Simulation summary

Q: What does r2SCAN+rVV10 give for SbScSe3 (No. 160) (300 K)?
A: The median speed (heat carriers along the best direction) is 1.6 km/s and the median lifetime (heat carriers along the best direction) is 12 ps.

Q: What does r²SCAN give for Y8Rh3Pt2 (Cmmm)?
A: The plasma frequency is 3.33 eV, the rms Fermi velocity is 3.43 ×10⁵ m/s, the resistivity times mean free path is 17.0 ×10⁻¹⁶ Ω m², the lowest plasma frequency is 2.90 eV, the highest plasma frequency is 3.62 eV and the resistivity times mean free path along best axis is 14.5 ×10⁻¹⁶ Ω m².

Task: estimate the HSE result for indium-site mercury in rock-salt InN (No. 225) (substitution level 1/16) (remark: doubtful: it includes the strain energy of another functional's geometry).
Answer: substitution energy 3.6 eV

Q: What does PBEsol+DMFT give for O4PdTc (No. 14) (cell parameters taken from MnPdO4)?
A: The theoretical band gap is 0.0 eV.

Task: estimate the r²SCAN result for the (100) surface of Be2Sn2As3P (C2).
Answer: surface energy 0.9 J/m²

Task: estimate the Boltzmann equation in r2SCAN result for Pb5SeS4 (I4/m) (temperature: 300).
Answer: mean width of the phonons, as a share of their frequency, at 300 K by the Boltzmann equation in r2SCAN 15.01 %

Task: estimate the r2SCAN+rVV10 result for Ia-3 Lu2O3(110) on P-4m2 InGaP2(112) [zincblende (110)].
Answer: work of separation 0.80 J/m², shortest distance across 1.92 Å and interface dipole -1.75 eV

Task: estimate the HSE06 with spin–orbit coupling result for conduction electrons in Ba(ClO4)2·3H2O (No. 176).
Answer: highest power factor over relaxation time (300 K) 3.0 ×10¹⁰ W/(m K² s), highest power factor over relaxation time (600 K) 8.2 ×10¹⁰ W/(m K² s) and highest power factor over relaxation time (900 K) 15 ×10¹⁰ W/(m K² s)

Q: What does r2SCAN+rVV10 give for cubic YSb (100) on a monoclinic As2Te3 (201) substrate (remark: this method failed a lab check: work of separation)?
A: The work of separation is 0.408 J/m².

Q: What does r2SCAN with spin–orbit coupling give for conduction electrons in CuPS3Tl (No. 14)?
A: The highest power factor over relaxation time (300 K) is 5.3 ×10¹⁰ W/(m K² s), the highest power factor over relaxation time (600 K) is 14 ×10¹⁰ W/(m K² s) and the highest power factor over relaxation time (900 K) is 20 ×10¹⁰ W/(m K² s).

Task: estimate the r2SCAN+U result for CaLaMnO6Sb (No. 7).
Answer: largest atomic moment 4.20 μB, magnetisation 0.00 T and lead of parallel spins over the best other order -11 meV per magnetic atom

Task: estimate the r²SCAN result for Ba2Pt4Sn3Zn (No. 115).
Answer: colour CIELAB (L*) 80, colour CIELAB (a*) -2, colour CIELAB (b*) 13 and colour CIELAB (C*) 13

Q: What does PET-OMat-S (machine-learned potential) give for CoNi3SnY (No. 10)?
A: The energy of formation is -0.3 eV per atom.

Task: estimate the r2SCAN+U result for MoO3Y (No. 62) (gap: HSE06, wavelength: 633, thickness: 200).
Answer: theoretical Kane energy of the transition across the least direct gap 0.16 eV

Task: estimate the r2SCAN+U result for AlO3V (No. 62).
Answer: energy of formation -2.9 eV per atom

Q: What does HSE give for C3Ca3Cl2 (No. 63)?
A: The theoretical least direct gap is 2.08 eV and the theoretical band gap with spin-orbit coupling is 2.00 eV.

Q: What does r2SCAN+rVV10 give for C12H9BrN2 (No. 2)?
A: The energy of formation is 0.0 eV per atom.

Task: estimate the r2SCAN+rVV10 result for C5H5NO4S (No. 19).
Answer: energy of formation -0.5 eV per atom

Task: estimate the r²SCAN result for FeIn4Mg (No. 51).
Answer: field gradient Vzz (Mg) -1.32 ×10²¹ V/m², field gradient's asymmetry (Mg) 0.59, quadrupole coupling size (Mg) 6.36 MHz, highest NQR line (Mg) 1.80 MHz, field gradient Vzz (Fe) -2.76 ×10²¹ V/m² and field gradient's asymmetry (Fe) 0.73

Task: estimate the HSE06 with spin–orbit coupling result for positive charge carriers (holes) in Ag2GeTe3 (No. 36).
Answer: Seebeck coefficient at 900 K (doping 1e+18 per cm³) 38 μV/K, Seebeck coefficient at 900 K (doping 1e+19 per cm³) 325 μV/K, Seebeck coefficient at 900 K (doping 1e+20 per cm³) 221 μV/K and Seebeck coefficient at 900 K (doping 1e+21 per cm³) 88 μV/K

Task: estimate the r2SCAN+rVV10 result for orthorhombic W2C (010) on a tetragonal CuInSe2 (101) substrate (remark: this method failed a lab check: work of separation).
Answer: work of separation 2.41 J/m²

Q: What does rVV10 give for sursassite Al3H3Mn2O14Si3?
A: The theoretical band gap is 2.2 eV.

Task: estimate the r2SCAN with spin–orbit coupling result for positive charge carriers (holes) in GeMg2O4 (No. 62).
Answer: Seebeck coefficient at 900 K (doping 1e+18 per cm³) 809 μV/K, Seebeck coefficient at 900 K (doping 1e+19 per cm³) 611 μV/K, Seebeck coefficient at 900 K (doping 1e+20 per cm³) 413 μV/K and Seebeck coefficient at 900 K (doping 1e+21 per cm³) 220 μV/K

Task: estimate the HSE06 with spin–orbit coupling result for positive charge carriers (holes) in Ag6SeTe2 (No. 12).
Answer: highest power factor over relaxation time (with a coefficient of at least 100 microvolt per K, 300 K) 4.2 ×10¹⁰ W/(m K² s), highest power factor over relaxation time (with a coefficient of at least 100 microvolt per K, 600 K) 15 ×10¹⁰ W/(m K² s) and highest power factor over relaxation time (with a coefficient of at least 100 microvolt per K, 900 K) 32 ×10¹⁰ W/(m K² s)

Task: estimate the HSE result for PbRh2Sn3 (No. 42).
Answer: density of states within about 0.2 eV of the Fermi level 0.317 states/eV per atom, shear modulus (Hill average) 49.14 GPa, Young's modulus (Hill average) 129.5 GPa, Poisson's ratio (Hill average) 0.317, longitudinal speed of sound in a polycrystal 4.155 km/s and transverse speed of sound in a polycrystal 2.149 km/s

Q: What does r²SCAN give for GeSSe (No. 24)?
A: The shear modulus is 15 GPa and the Young's modulus is 36 GPa.

Task: estimate the r²SCAN result for HfMg3N6Zr2 (No. 12).
Answer: quadrupole coupling size (Zr) 9.19 MHz and highest NQR line (Zr) 2.75 MHz

Q: What does r²SCAN give for InN2SbSc4 (No. 187)?
A: The plasma frequency is 3.85 eV, the rms Fermi velocity is 4.46 ×10⁵ m/s, the resistivity times mean free path is 16.8 ×10⁻¹⁶ Ω m², the lowest plasma frequency is 1.87 eV, the highest plasma frequency is 4.53 eV and the resistivity times mean free path along best axis is 12.9 ×10⁻¹⁶ Ω m².

Task: estimate the r²SCAN result for AuO2Sc (No. 166).
Answer: shear modulus 44.2 GPa, Young's modulus 121 GPa, Poisson ratio 0.37, density 8.24 g/cm³, hydrostatic bulk modulus 142 GPa and universal anisotropy index 3.5

Q: What does r2SCAN+U give for ZnNiMoO(PO4)2 (Pnma)?
A: The mean Bader charge (Zn) is 1.46 e, the mean Bader charge (Ni) is 1.39 e, the mean Bader charge (Mo) is 2.42 e, the mean Bader charge (P) is 3.89 e and the mean Bader charge (O) is -1.45 e.

Task: estimate the r²SCAN result for HgPd2PtO6 (Cmmm).
Answer: reflectance (450 nm) 40 %, reflectance (550 nm) 47 %, reflectance (633 nm) 47 % and reflectance (650 nm) 49 %

Q: What does r²SCAN give for Pd3Au2Sn2 (R-3m)?
A: The permittivity at 633 nm (ε1) is -2.8 and the permittivity at 633 nm (ε2) is 13.